DFT results

Task: estimate the PET-OMat (a learned potential that was trained on PBE), at its own relaxed structure and not DFT's result for wurtzite GaN.
Answer: unit-cell volume (Z = 2) 47.04 Å³ and volume per atom 11.76 Å³

Task: estimate the PBE+U result for Eu2Co12Si7 (P-6).
Answer: unit cell volume 270.5 Å³, number of formula units Z 1 and volume per atom 12.88 Å³

Task: estimate the r²SCAN result for TlMgHgNbO6 (R3).
Answer: cell volume V (hexagonal axes) 367.5 Å³ and number of formula units Z 3

Task: estimate the DFT-LDA result for HfSiO4 (Cmmm).
Answer: volume of the unit cell 118.9 Å³, number of atoms in the cell 12 and volume per atom 9.911 Å³

Q: What does vdW-DF-cx give for chalcopyrite ZnSiP2 (I-42d)?
A: The cell volume V (Z = 4) is 301.8 Å³.

Q: What does r²SCAN give for La2CoRhGe4 (Amm2)?
A: The unit cell volume (16 atoms) is 320.2 Å³ and the volume per atom is 20.01 Å³.

Q: What does HISS give for AsSe (Fm-3m)?
A: The unit cell volume is 166.3 Å³, the number of atoms in the cell is 8 and the volume per atom is 20.79 Å³.

Task: estimate the GGA-PBEsol result for PbSn4STe4 (I4/mmm).
Answer: volume of the unit cell 599.5 Å³, number of formula units Z 2 and volume per atom 29.97 Å³

Task: estimate the GGA-PBEsol result for AsNbO4 (Cmc2_1).
Answer: unit cell volume (24 atoms) 312.6 Å³

Task: estimate the r²SCAN result for TbScSe2 (C2/m).
Answer: cell volume V 354.9 Å³ and number of atoms in the cell 16

Q: What does GGA-PBEsol give for La2NiSe2S2 (I4/mmm)?
A: The cell volume V (Z = 2) is 300.2 Å³.

Q: What does OFR2 give for Zr4Si4Te2SeS (I4mm)?
A: The cell volume is 472.1 Å³, the number of atoms in the cell is 24 and the volume per atom is 19.67 Å³.

Q: What does r²SCAN give for Ca2GeSiN4 (I-4)?
A: The unit cell volume is 200.6 Å³, the number of atoms in the cell is 16 and the volume per atom is 12.54 Å³.

Task: estimate the GGA-PBEsol result for Y10ZnIn (I4/mmm).
Answer: volume of the conventional unit cell 689.7 Å³, number of atoms in the cell 24 and volume per atom 28.74 Å³

Task: estimate the B3PW91 result for HfMnCoGe (F-43m).
Answer: unit-cell volume (Z = 4) 211.8 Å³

Q: What does r²SCAN give for Nb4CoPt3 (Pmm2)?
A: The volume of the conventional unit cell is 127.0 Å³, the number of atoms in the cell is 8 and the volume per atom is 15.87 Å³.

Task: estimate the HISS result for NiSc (Pm-3m).
Answer: unit cell volume (2 atoms) 31.33 Å³ and volume per atom 15.67 Å³

Task: estimate the GGA-PBE result for SnSi5C6 (Pm).
Answer: unit cell volume (Z = 1) 137.1 Å³

Task: estimate the r²SCAN result for CsLaO2 (P6_3/mmc).
Answer: volume of the unit cell (8 atoms) 169.2 Å³

Task: estimate the GGA-PBEsol result for Cu2Te (P4_32_12).
Answer: unit-cell volume 219.9 Å³, number of formula units Z 4 and volume per atom 18.32 Å³

Task: estimate the HISS result for GdO2 (C2/m).
Answer: unit cell volume (12 atoms) 160.6 Å³

Q: What does rev-vdW-DF2 give for Ac2GeI2 (C2/m)?
A: The volume of the unit cell (Z = 2) is 407.8 Å³.

Task: estimate the GGA-PBEsol result for HfVMoC2 (R3m).
Answer: volume of the conventional unit cell (hexagonal axes) 177.0 Å³ and number of formula units Z 3

Q: What does r²SCAN give for Nb3Pd (Pm-3n)?
A: The volume of the conventional unit cell is 138.7 Å³ and the number of formula units Z is 2.